First-principles data

## YPS4 (I-4)
PET-MAD-S 1.6 (machine-learned potential) results
formation energy per atom: -1.10 eV/atom

## thallium tetrafluoroaluminate (#15)
r²SCAN results
clamped-ion permittivity ε_∞ computed with the r2SCAN functional: 2.77

## BaAgP (#194)
HSE results
calculated minimum direct energy gap: 1.11 eV
crystallographic density D_x: 5.84 g cm⁻³
energy above the convex hull of competing phases: -70 meV per atom

## rubidium fluosilicate (#225)
r²SCAN results
formation energy per atom: -3.42 eV/atom
experimental value: formation enthalpy = -2838 kJ/mol (single crystal, 298 K)

## rocksalt rubidium hydride (#225)
PBE+D4 results
electron band mass: 0.48 m0

## La3EuO4Se2 (P3m1)
r²SCAN results
crystallographic density D_x: 6.47 g cm⁻³
energy above the convex hull of competing phases: 12 meV per atom
cohesive energy of the solid: 6.27 eV/atom
DOS at the Fermi level: 0.45 per eV per atom

## Ti2VCo3 (#194)
GGA-PBEsol results
crystallographic density D_x: 7.27 g cm⁻³
DOS at the Fermi level: 1.48 per eV per atom

## Rb2O6IBr (#160)
PET-OMAD-S (machine-learned potential) results
Debye temperature Θ_D from the average sound velocity: 225.1 K